crystal  symmetry  functional  remark  result
glassy Si0.65Al0.3Y0.05O0.644N0.787  -  r2SCAN+rVV10  a learned potential made the glass  material density 3.019 g/cm³; E-modulus 162.939 GPa; mean coordination of the cations 4.169; mean bond length ⟨d⟩ 1.802 Å; formation energy -1.959 eV/atom
CuAuGeSe3  P4/nmm  r2SCAN+rVV10  -  D_calc 7.65 g/cm³; decomposition energy (negative if stable) 147 meV/atom; E_coh per atom 3.45 eV/atom; total density of states (TDOS) at E_F 0.34 per eV per atom